DFT results

At the HSE level, BaPbO3 in R-3 shows an E_form of -1.64 eV/atom.

At the r2SCAN+rVV10 with HSE06 band edges level, MgF2 (110) on top of rhombohedral GeTe (11-20) shows a barrier height for holes going from MgF2 to GeTe of -6.55 eV and a barrier height for electrons going from GeTe to MgF2 of 2.37 eV.

According to r²SCAN, Sc2Pt in Pnma has a shear elastic modulus of 28.7 GPa, a Young's modulus E of 78.4 GPa, a transverse contraction ratio of 0.37, a density ρ of 7.75 g/cm³, a bulk modulus (K) of 95.4 GPa and a universal anisotropy index (5G_V/G_R + K_V/K_R − 6) of 0.31.

According to r2SCAN+rVV10 shifted to the HSE06 gap, orthorhombic NbVS4 in Cmm2 has a refractive index n (λ → ∞) of 3.67, an electronic part of the relative permittivity (ε_el) of 13.5, an index of refraction n for 589 nm light of 3.10, a static electronic birefringence of 0.662, a birefringence value (Δn) at λ = 589 nm of 0.804 and an absorption threshold for vertical transitions at α = 1 μm⁻¹ of 1.12 eV.